Calculated properties

r2SCAN+rVV10 gives L10 MnAl (-1% [100] uniaxial strain) a density of states within about 0.2 eV of the Fermi energy of 0.499 states/eV per atom, a mean magnitude of the group velocity on the Fermi surface of 5.539 10⁵ m/s, a spin polarization near the Fermi level of -43.62 %, a maximum local spin moment of 2.866 μB, a strain energy per atom of 0.964 meV/atom and a uniaxial stress σ (positive in tension) of -2.418 GPa. When unstrained MnAl (τ, P4/mmm) is measured, the ordered moment is 1.94 μB (for Mn).
r2SCAN+rVV10 gives MnNi3Ga2 (P-3m1, no. 164) a density of states within about 0.2 eV of the Fermi energy of 0.586 states/eV per atom, a spin polarization near the Fermi level of -29.51 % and a maximum local spin moment of 3.775 μB.
DFT (PBEsol) predicts that Zr3Te (Pm-3n, no. 223) has a density of states within about 0.2 eV of the Fermi energy of 1.286 states/eV per atom, a G_VRH of 32.97 GPa, a polycrystalline Young's modulus (Hill) of 89.88 GPa, a C11 of 197.5 GPa, a C12 of 65.42 GPa and a C44 of 19.88 GPa.
BEEF-vdW predicts that BaPdNiSi (R3m, no. 160) has a density of states within about 0.2 eV of the Fermi energy of 0.681 states/eV per atom and a mean magnitude of the group velocity on the Fermi surface of 4.824 10⁵ m/s.
r2SCAN+D3(BJ)-ATM gives LaSc2Ga3 (P4/mmm) a density of states within about 0.2 eV of the Fermi energy of 0.447 states/eV per atom.
MS1 gives Mo2VSi3 (Amm2, no. 38) a density of states within about 0.2 eV of the Fermi energy of 0.485 states/eV per atom.
DFT (PBEsol) predicts that TaNb6 (I4/mmm, no. 139) has a density of states within about 0.2 eV of the Fermi energy of 1.499 states/eV per atom, a G_VRH of 32.52 GPa, a polycrystalline Young's modulus (Hill) of 92.18 GPa, a C11 of 265.3 GPa, a C12 of 143.6 GPa and a C13 of 146.4 GPa.
DFT (PBEsol) predicts that BaAuAg (C2/m, no. 12) (-2.25% [100] uniaxial strain) (remark: doubtful: the cell's symmetry or starting geometry may have kept it from a lower structure) has a density of states within about 0.2 eV of the Fermi energy of 0.400 states/eV per atom, a strain energy per atom of 2.061 meV/atom and a uniaxial stress σ (positive in tension) of -1.109 GPa.
rSCAN gives CuS (F-43m) a density of states within about 0.2 eV of the Fermi energy of 0.808 states/eV per atom and a mean magnitude of the group velocity on the Fermi surface of 5.005 10⁵ m/s.
rVV10 gives ZrSiP2 (Pm, no. 6) a density of states within about 0.2 eV of the Fermi energy of 0.045 states/eV per atom.
DFT (r2SCAN) gives Fe2Pt2Ni3 (Cmmm, no. 65) a density of states within about 0.2 eV of the Fermi energy of 0.727 states/eV per atom, a spin polarization near the Fermi level of -61.70 % and a maximum local spin moment of 2.915 μB.
PBEsol+SOC predicts that Ti3Se (Cmcm, no. 63) has a density of states within about 0.2 eV of the Fermi energy of 0.814 states/eV per atom.